When In3P2As [I-4m2] is calculated with PET-OMat-S (machine-learned potential), the lowest zone-center optical phonon frequency (negative if imaginary) is 55.35 cm^-1, the lattice thermal conductivity (κxx + κyy + κzz)/3 at 300 K is 31.80 W m-1 K-1, the in-plane (⊥ c) lattice thermal conductivity at 300 K is 34.35 W m-1 K-1 and the average κL at 300 K (isotopically pure) is 31.89 W m-1 K-1.